Computed values

According to DFT (r2SCAN), Sr$_{2}$Rh$_{4}$GeBi$_{3}$ (space group P$\bar{4}$m2, No. 115) has a unit-cell volume of 227.6 Å³ and a number of formula units Z of 1.
At the AM05 level, Sn$_{2}$GeSiO$_{8}$ (space group I$\bar{4}$, No. 82) shows a unit cell volume of 242.3 Å³ and a number of formula units Z of 2.
According to r2SCAN+rVV10, Hf$_{4}$S$_{5}$ (space group Pmn2$_{1}$, No. 31) has a volume of the unit cell (18 atoms) of 330.5 Å³.
According to DFT (r2SCAN), Cu$_{2}$S (copper(I) sulfide) (space group R$\bar{3}$m, No. 166) has a volume of the unit cell (hexagonal axes) of 360.5 Å³ and a number of formula units Z of 6.
According to DFT (r2SCAN), Sc2ZrTlP2Se2 (space group R-3m) has a cell volume (hexagonal axes, Z = 3) of 527.0 Å³.
According to DFT (PBEsol), Rb$_{2}$AgAsF$_{6}$ (space group Fm$\bar{3}$m, No. 225) has a unit cell volume (40 atoms) of 692.6 Å³.
According to PET-OMAD-S (machine-learned potential), PdPtCd$_{4}$MgZn (space group Fmm2, No. 42) has a cell volume V (Z = 8) of 1103 Å³.
At the DFT (PBEsol) level, NaCuTiF$_{6}$ (space group P312, No. 149) shows a cell volume V of 109.0 Å³, a number of atoms in the cell of 9 and a volume per atom of 12.12 Å³.
At the LAK level, W$_{3}$Ir (space group Pm$\bar{3}$n, No. 223) shows a cell volume V of 125.7 Å³ and a number of atoms in the cell of 8.
At the hybrid DFT (HSE06) level, Li$_{2}$AlPt$_{3}$Pd$_{6}$ (space group C2/m, No. 12) shows a volume of the unit cell of 345.2 Å³ and a number of formula units Z of 2.
According to PBEsol+D3(BJ), KNa2BN2 (space group I4/mmm) has a unit cell volume of 174.5 Å³ and a number of atoms in the cell of 12.
At the PBE+D3(BJ) level, TiPtTe4 (space group P2/m) shows a cell volume of 152.7 Å³, a number of formula units Z of 1 and a volume per atom of 25.45 Å³.
At the DFT (PBEsol) level, Ta$_{4}$Cr$_{3}$ (space group P6/mmm, No. 191) shows a volume of the unit cell (Z = 1) of 105.5 Å³.
According to DFT (PBEsol), Hg$_{4}$SSe$_{2}$Te (space group P$\bar{4}$m2, No. 115) has a unit cell volume of 235.4 Å³ and a number of formula units Z of 1.
According to DFT (r2SCAN), Mg$_{3}$Y$_{3}$PtCu$_{2}$ (space group P$\bar{6}$2m, No. 189) has a cell volume of 192.8 Å³, a number of atoms in the cell of 9 and a volume per atom of 21.42 Å³.
At the optPBE-vdW level, Li2PbGeS3Se (space group Cm) shows a unit cell volume of 358.1 Å³ and a number of atoms in the cell of 16.
According to r2SCAN+rVV10, KBF4 (space group I41/a) has a volume of the conventional unit cell (Z = 4) of 311.3 Å³ and a volume per atom of 12.97 Å³.
At the r2SCAN+D3(BJ)-ATM level, ZnCdS$_{2}$ (space group Pmc2$_{1}$, No. 26) shows a unit cell volume of 176.6 Å³, a number of formula units Z of 2 and a volume per atom of 22.07 Å³.
According to DFT (LDA), CuGaI$_{4}$ (space group C2/m, No. 12) has a unit cell volume of 350.0 Å³ and a number of atoms in the cell of 12.
At the MACE-MPA-0 (machine-learned potential) level, WGa2SbO8 (space group Cmmm) shows a unit cell volume (Z = 2) of 271.0 Å³.
At the DFT (PBEsol) level, Cd$_{2}$HgCl$_{6}$ (space group Immm, No. 71) shows a cell volume V (18 atoms) of 418.8 Å³ and a volume per atom of 23.27 Å³.
At the DFT (r2SCAN) level, Ca5Ir2ICl (space group I4/mcm) shows a volume of the unit cell (36 atoms) of 988.2 Å³.
According to TM, ScAlN2 (space group C2/m) has a unit cell volume (16 atoms) of 159.3 Å³.
According to DFT (r2SCAN), Ga3AsSb2 (space group I-4m2) has a volume of the conventional unit cell (12 atoms) of 321.0 Å³ and a volume per atom of 26.75 Å³.